La2ScAlO6 [P4/mmm] by PET-OMAD-S (machine-learned potential) → cell volume 121.6 Å³, number of formula units Z 1
CdZn4S3Te2 [Imm2, no. 44] by MACE-MPA-0+D3(BJ) (machine-learned potential) → cell volume 476.9 Å³, number of atoms in the cell 20
TlYO [P4/nmm] by r²SCAN+rVV10 → cell volume (Z = 2) 122.3 Å³
LuZrCo2Si6 [Amm2] by r2SCAN → cell volume (20 atoms) 304.0 Å³
Sc2Ir5GaB2 [P4/mbm] by r2SCAN → cell volume (Z = 2) 266.4 Å³
SrSeO3 [P21/m, no. 11] by optB86b-vdW → cell volume 152.8 Å³, number of formula units Z 2, volume per atom 15.28 Å³
Ba4CoCuO6 [C2/m, no. 12] by r2SCAN → cell volume (24 atoms) 418.4 Å³
ordered Hg0.5Cd0.5Se [P3m1, no. 156] by Stillinger-Weber (force field) → cell volume 111.7 Å³, number of atoms in the cell 4